## Ni2PdCoN (P4/mmm, No. 123)
PBEsol+DMFT results
remark: not the ground state
electronic heat capacity coefficient γ: 71.05 mJ/(mol K²)

## ZrRhPdAu (Pmmm)
PBEsol+DMFT results
electronic heat capacity coefficient γ: 1.728 mJ/(mol K²)

## TaNbSi3C5 (P3m1), at 4.5 GPa
PBEsol+DMFT results
electronic heat capacity coefficient γ: 10.42 mJ/(mol K²)

## (11-20)-oriented CuNi3 surface (R-3m, No. 166), 3.7 Å thick film
PBEsol+DMFT results
electronic heat capacity coefficient γ: 131.52 mJ/(mol K²)

## MgLaNi2Bi2 (P-3m1)
PBEsol+DMFT results
electronic heat capacity coefficient γ: 9.456 mJ/(mol K²)

## Ir2TiSc (Cmmm, No. 65), lattice parameters set to ScHfIr2 values
PBEsol+DMFT results
electronic heat capacity coefficient γ: 6.852 mJ/(mol K²)

## RuTa3 (Pm-3n, No. 223)
PBEsol+DMFT results
electronic heat capacity coefficient γ: 6.236 mJ/(mol K²)

## LuTi2Al4 (I4/mmm)
PBEsol+DMFT results
electronic heat capacity coefficient γ: 18.347 mJ/(mol K²)

## NbTi2Te4 (C2/m, No. 12)
PBEsol+DMFT results
electronic heat capacity coefficient γ: 31.199 mJ/(mol K²)

## Ni4Ir3 (Imm2, No. 44)
PBEsol+DMFT results
electronic heat capacity coefficient γ: 35.504 mJ/(mol K²)

## (100)-oriented SnNi2Sb surface (Pbcm, No. 57), 7.9 Å thick film
PBEsol+DMFT results
electronic heat capacity coefficient γ: 9.796 mJ/(mol K²)

## Ni3Zn (I4/mmm, No. 139), lattice parameters set to NbNi3 values
PBEsol+DMFT results
electronic heat capacity coefficient γ: 33.544 mJ/(mol K²)